We ran r2SCAN+U+rVV10 shifted to the HSE06 gap on MnN4H10S2O8 (P-1) and found that its refractive index n (λ → ∞) is 1.61, its electronic part of the relative permittivity (ε_el) is 2.59, its refractive index at a wavelength of 589 nm is 1.62, its long-wavelength refractive-index anisotropy is 0.019, its optical anisotropy Δn (589 nm) is 0.020 and its Abbe number is 76.
When the Ag8Sb(100) surface (I4/mmm) (13.0 Å thick) is calculated with LDA, the density of states within about 0.2 eV of the Fermi energy is 0.341 states/eV per atom.
When Hg8S6SeTe (R3m) is calculated with PET-OMat-S (machine-learned potential), the formation energy from the elements is -0.12 eV per atom.
We ran r2SCAN on In6Tb11Ge4 (I4/mmm) and found that its formation energy from the elements is -0.82 eV per atom.